First-principles data

We ran MACE-MPA-0 (machine-learned potential) on tetragonal Ta₂CrCo [I4/mmm] and found that its unit cell volume is 116.4 Å³ and its number of formula units Z is 2.
When K2Pb2O3 [I213] is calculated with vdW-DF-cx, the unit-cell volume (Z = 4) is 593.3 Å³ and the volume per atom is 21.19 Å³.
When monoclinic MgGaAs [C2] is calculated with rVV10, the unit-cell volume (12 atoms) is 283.9 Å³.
When quartz-type GeO₂ is calculated with r²SCAN, the unit cell volume (9 atoms) is 122.4 Å³ and the volume per atom is 13.60 Å³.
When MgGeSbAsO8 [Cm] is calculated with optB88-vdW, the unit cell volume (24 atoms) is 290.0 Å³.
When hexagonal Sc₃Pt₂AuIn₃ [P6̄2m] is calculated with r²SCAN, the unit cell volume is 176.3 Å³ and the number of formula units Z is 1.
We ran r²SCAN+rVV10 on trigonal Pt₃S₂Se₂Te₂ [P3m1] and found that its cell volume is 194.3 Å³, its number of atoms in the cell is 9 and its volume per atom is 21.59 Å³.
When Cu5In2 [Cccm] is calculated with PET-OMat-S (machine-learned potential), the unit cell volume (28 atoms) is 417.7 Å³.
We ran DFT-LDA on rhombohedral PbCdS₂ [R3̄m] and found that its unit cell volume (hexagonal axes) is 264.6 Å³ and its number of atoms in the cell is 12.
When orthorhombic YSbSe₄ [Pmn2₁] is calculated with r²SCAN+rVV10, the unit-cell volume is 325.7 Å³ and the number of formula units Z is 2.
We ran r²SCAN on orthorhombic BaSrSn₂ [Pmc2₁] and found that its volume of the unit cell is 298.5 Å³ and its number of formula units Z is 2.
When monoclinic TlAl₇Cr₇GeSb₈O₄₈ [C2] is calculated with r²SCAN+U, the volume of the conventional unit cell (144 atoms) is 1463 Å³ and the volume per atom is 10.16 Å³.